DFT results

Task: estimate the HSE06 result for ZrCu5 (space group P6/mmm).
Answer: volume of the unit cell 84.32 Å³ and number of formula units Z 1

Task: estimate the EAM (force field) result for MgZrAuAg (space group F-43m).
Answer: unit-cell volume (16 atoms) 311.8 Å³ and volume per atom 19.49 Å³

Q: What does r2SCAN+rVV10 give for BBi (space group #2)?
A: The unit cell volume is 509.0 Å³ and the number of formula units Z is 12.

Q: What does GGA-PBEsol give for SiS2 (space group #58)?
A: The unit cell volume is 99.54 Å³, the number of atoms in the cell is 6 and the volume per atom is 16.59 Å³.

Q: What does r²SCAN give for TiIn2Ge (space group #14)?
A: The cell volume V is 1722 Å³ and the number of formula units Z is 20.

Task: estimate the HSE06 result for NaInRuH6 (space group #149).
Answer: unit cell volume (9 atoms) 101.1 Å³

Q: What does r²SCAN give for CuPt2O3 (space group #40)?
A: The unit cell volume (Z = 4) is 292.1 Å³.

Task: estimate the r²SCAN result for GdCoSi3 (space group #221).
Answer: unit-cell volume 86.95 Å³ and number of atoms in the cell 5

Q: What does GGA-PBEsol give for Ta2Mo2C3 (space group #8)?
A: The unit cell volume (14 atoms) is 162.3 Å³ and the volume per atom is 11.59 Å³.

Task: estimate the r2SCAN+rVV10 result for NiPtTe3 (space group #166).
Answer: volume of the conventional unit cell (hexagonal axes) 688.5 Å³, number of formula units Z 6 and volume per atom 22.95 Å³

Q: What does r2SCAN+rVV10 give for RbNa3Au2Sb2 (space group Pm)?
A: The volume of the conventional unit cell is 226.2 Å³, the number of formula units Z is 1 and the volume per atom is 28.27 Å³.

Q: What does r²SCAN give for Zn8Zr7TiN16 (space group Pm)?
A: The conventional cell volume (32 atoms) is 425.6 Å³.

Q: What does PET-MAD-S 1.6 (machine-learned potential) give for Ga3BN4 (space group P63mc)?
A: The conventional cell volume is 156.4 Å³ and the number of formula units Z is 2.

Q: What does r²SCAN give for ZrNiIr (space group #74)?
A: The volume of the unit cell (Z = 4) is 182.9 Å³.

Q: What does r²SCAN give for Y2MgCu4Ga3 (space group #115)?
A: The unit cell volume is 174.0 Å³, the number of formula units Z is 1 and the volume per atom is 17.40 Å³.

Task: estimate the PBEsol+D3(BJ) result for AuAlSe2 (space group #160).
Answer: conventional cell volume (hexagonal axes, 12 atoms) 286.9 Å³